Calculated properties

1. SnAuZnLi in F-43m: DFT (r2SCAN) unit cell volume (Z = 4) 279.1 Å³
2. SrTiO3 in P4mm: DFT-PBE volume of the unit cell (Z = 1) 61.62 Å³
3. Sn3AgAu2 in R-3c: SevenNet-0 (machine-learned potential) unit cell volume (hexagonal axes, Z = 6) 858.8 Å³, volume per atom 23.86 Å³
4. ZrI5 in P-1: r2SCAN+rVV10 volume of the conventional unit cell (12 atoms) 515.9 Å³